Computed values

- tetragonal LaScCu₂ (space group P4/mmm): r2SCAN formation energy -0.2 eV/atom
- monoclinic LiAuI₄ (space group P2₁/c): r2SCAN+rVV10 energy above hull 0.0 meV/atom, cohesive energy 2.38 eV/atom, density 5.93 g/cm³, formation energy with spin-orbit coupling -0.494 eV/atom
- NpPt (space group Cmcm): r2SCAN largest spin moment within a sphere 3.62 μB
- orthorhombic CoPd₆Cu₅ (space group Immm): r2SCAN magnetisation 0.21 T, spin polarisation at Fermi level -53 %
- orthorhombic La₂MgIr₂ (space group Immm): r2SCAN electrons per atom (filled shells, La 5d) 2.3, band centre from the Fermi level (filled shells, La 5d) -2.55 eV, electrons per atom (filled shells, La 4f) 0.2, band centre from the Fermi level (filled shells, La 4f) -2.01 eV, electrons per atom (filled shells, Ir 5d) 8.2, band centre from the Fermi level (filled shells, Ir 5d) -2.41 eV
- monoclinic Sn₃Ge₄C₃ (space group Cm): SG4 (remark: doubtful: the k-mesh, or the interpolation on it, may be too coarse) density of states within about 0.4 eV of the Fermi level 0.226 states/eV per atom
- tetragonal Cd₂ZnSeTe₂ (space group I4̄m2), (1 0 0) slab, film thickness 8.8 Å: PBEsol surface electron affinity 4.0 eV
- triclinic Au₂InAsSe₄ (space group P1): r2SCAN+rVV10 elastic constant (C11) 50.6 GPa, elastic constant (C12) 17.0 GPa, elastic constant (C13) 28.6 GPa, elastic constant (C22) 66.8 GPa, elastic constant (C23) 20.0 GPa, elastic constant (C33) 29.4 GPa
- Cs2RbYF6 (space group Fm-3m), holes: r2SCAN + SOC Seebeck coefficient at 300 K (doping 1e+18 per cm³) 820 μV/K, Seebeck coefficient at 300 K (doping 1e+19 per cm³) 622 μV/K, Seebeck coefficient at 300 K (doping 1e+20 per cm³) 424 μV/K, Seebeck coefficient at 300 K (doping 1e+21 per cm³) 231 μV/K
- cubic ScCuAuIn (space group F4̄3m): r2SCAN mean Bader charge (Sc) 1.58 e, mean Bader charge (Cu) -0.46 e, mean Bader charge (Au) -1.36 e, mean Bader charge (In) 0.25 e
- Mg2Mn3O8 (space group C2/m), (100) surface: the study of adsorption in HSE06 (starting from r2SCAN's structures) adsorption energy of H by HSE06 -0.37 eV
- LiInTeSe (space group I212121): HSE06 calculated band gap 2.4 eV